Calculated properties

We ran DFT-PBEsol on Ta₃Nb₂Mo (space group #65) and found that its average volume per atom is 17.1 Å3/atom. We ran DFT-r2SCAN on Nb₂V₂Mo₃ (space group #12) and found that its reflectivity for light of wavelength 450 nm is 59 %, its reflectivity for light of wavelength 550 nm is 62 %, its reflectivity for light of wavelength 633 nm is 63 % and its reflectivity for light of wavelength 650 nm is 63 %. When Mg₃In (space group #139) is calculated with DFT-r2SCAN, the minimum magnesium–indium bond distance d_min is 3.16 angstrom and the minimum Mg–Mg interatomic distance is 3.16 angstrom. We ran r²SCAN-L on a (001)-oriented surface of RuNi₄ (space group #71) (film 6.2 angstroms in thickness) and found that its vacuum work function is 4.12 eV.